First-principles data

Within HSE06, PtIn2 (Fm-3m) (+1.2% biaxial strain in the (111) plane) (remark: without LO-TO splitting) is found to have a highest Γ-point phonon frequency of 137 cm^-1.

tetragonal LaAuGa6 (P4/mmm, tetragonal) (at 15 gigapascals) was studied in HSE06, where its lowest ω_opt(Γ) (< 0 if imaginary) equals 38.48 cm^-1.